{"compound": "Tl₃BiTe₄", "space_group": "I4/mmm, no. 139", "method": "OFR2", "cell volume (Z = 2) [Å³]": 518.0}